r2SCAN predicts that Au3Cu12Pt [P4/mmm] has a unit cell volume of 206.1 Å³ and a number of formula units Z of 1. r2SCAN+D3(BJ) gives HgTeSe2 [C2/m] a unit cell volume of 220.0 Å³ and a number of atoms in the cell of 8.